{"compound": "Y2Ru3Au", "space_group": "R-3m", "method": "SCAN", "DOS within ~0.2 eV of E_F [states/eV per atom]": 0.996}
{"compound": "ScAuZn2", "space_group": "I4/mmm", "system": "on the lattice of ScIrZn2", "method": "HSE06", "DOS within ~0.2 eV of E_F [states/eV per atom]": 0.303, "average band velocity magnitude at E_F [10⁵ m/s]": 6.399}
{"compound": "VCo7", "space_group": "P-6m2", "method": "SCAN+rVV10", "remark": "doubtful", "DOS within ~0.2 eV of E_F [states/eV per atom]": 0.769, "spin polarization around the Fermi energy [%]": -62.63, "largest single-site spin moment (m_max) [μ_B]": 1.819}
{"compound": "Co3Cu3Sn2", "space_group": "Pmmm", "method": "GGA-PBEsol", "DOS within ~0.2 eV of E_F [states/eV per atom]": 0.965, "spin polarization around the Fermi energy [%]": -43.87, "largest single-site spin moment (m_max) [μ_B]": 0.806}
{"compound": "SrRu2Si2", "space_group": "I4/mmm", "method": "OFR2", "DOS within ~0.2 eV of E_F [states/eV per atom]": 0.418}
{"compound": "TaW2", "space_group": "Cmmm", "method": "HSE06", "DOS within ~0.2 eV of E_F [states/eV per atom]": 0.383}
{"compound": "L12 Pt3Cd", "system": "on the lattice of Pt3Ag", "method": "GGA-PBEsol", "DOS within ~0.2 eV of E_F [states/eV per atom]": 0.940}
{"compound": "La2AsTe", "space_group": "P4/mmm", "method": "MS1", "DOS within ~0.2 eV of E_F [states/eV per atom]": 0.390, "average band velocity magnitude at E_F [10⁵ m/s]": 6.878}
{"compound": "Ta2W", "space_group": "I4/mmm", "method": "r²SCAN+SOC", "DOS within ~0.2 eV of E_F [states/eV per atom]": 0.908, "average band velocity magnitude at E_F [10⁵ m/s]": 5.206}
{"compound": "TaPtS2Se2", "space_group": "Cm", "system": "2D slab, 2 layers", "method": "HSE12s", "DOS within ~0.2 eV of E_F [states/eV per atom]": 0.512}
{"compound": "CaAl3Au4", "space_group": "P4/mmm", "system": "on the lattice of CaMg3Au4", "method": "HSE06", "DOS within ~0.2 eV of E_F [states/eV per atom]": 0.287}
{"compound": "LaPt4Pd", "space_group": "F-43m", "method": "LDA (VWN)", "DOS within ~0.2 eV of E_F [states/eV per atom]": 0.596}
{"compound": "Ba2Cu3Se2O2", "space_group": "I4/mmm", "system": "(100) surface plane, 6.0 Å film", "method": "r²SCAN", "remark": "doubtful", "DOS within ~0.2 eV of E_F [states/eV per atom]": 0.233}
{"compound": "NbSnS2Se2", "space_group": "R3m", "system": "at 3 GPa", "method": "rev-vdW-DF2", "DOS within ~0.2 eV of E_F [states/eV per atom]": 0.675}
{"compound": "Al4NAs3", "space_group": "Pmm2", "system": "on the lattice of Ga4NAs3", "method": "GGA-PBEsol", "DOS within ~0.2 eV of E_F [states/eV per atom]": 0.040}
{"compound": "Nb3Pd2", "space_group": "I4/mmm", "system": "+3% biaxial strain in the (001) plane, other dimensions held", "method": "r²SCAN", "DOS within ~0.2 eV of E_F [states/eV per atom]": 0.848, "strain-induced change in total energy [meV/atom]": 39.58, "mean in-plane stress σ_∥ (positive = tensile) [GPa]": 11.77}
{"compound": "HfMoS3Te", "space_group": "P3m1", "system": "at 3 GPa", "method": "mBEEF", "DOS within ~0.2 eV of E_F [states/eV per atom]": 0.615}
{"compound": "CaRh2GaSi", "space_group": "I4mm", "method": "LAK", "DOS within ~0.2 eV of E_F [states/eV per atom]": 0.396}
{"compound": "LaCuAl", "space_group": "P-62m", "method": "WC", "DOS within ~0.2 eV of E_F [states/eV per atom]": 0.650}
{"compound": "V3CrSe8", "space_group": "R-3m", "system": "2D slab, 1 layer", "method": "rVV10", "DOS within ~0.2 eV of E_F [states/eV per atom]": 0.645, "spin polarization around the Fermi energy [%]": -41.87, "largest single-site spin moment (m_max) [μ_B]": 2.259}
{"compound": "CeZnMg", "space_group": "P63/mmc", "method": "PBEsol+SOC", "DOS within ~0.2 eV of E_F [states/eV per atom]": 2.307, "largest single-site spin moment (m_max) [μ_B]": 0.651, "maximum absolute m_orb over all atomic sites [μ_B]": 0.320}
{"compound": "Y2AsP", "space_group": "P4/mmm", "method": "HSE06", "DOS within ~0.2 eV of E_F [states/eV per atom]": 0.048}
{"compound": "LaAu2Zn2", "space_group": "I4/mmm", "system": "+1% uniaxial strain along [001]", "method": "WC", "DOS within ~0.2 eV of E_F [states/eV per atom]": 0.568, "strain-induced change in total energy [meV/atom]": 0.020, "tension-positive uniaxial stress [GPa]": 0.378}
{"compound": "MgLu2N", "space_group": "P63/mmc", "method": "HSE06", "remark": "doubtful: the k-mesh, or the interpolation on it, may be too coarse", "DOS within ~0.2 eV of E_F [states/eV per atom]": 0.703}